formula; space group; case; functional; substitution energy [eV]
BaMg2Si2; I4/mmm; substitutional K impurity at the Ba site (K_{Ba}), 1 in 5; PBEsol; 1.42